| formula | space group | method | result |
|---|---|---|---|
| SnSr$_6$O$_8$ | #225 | r2SCANh | volume of the unit cell (Z = 4) 1035 Å³; volume per atom 17.25 Å³ |
| B2 MgLi | - | DFT (r2SCAN) | volume of the unit cell (2 atoms) 40.40 Å³ |